When Cs2TlRhCl6 in Fm-3m is calculated with revM06, the volume is 30.8 Å³/atom.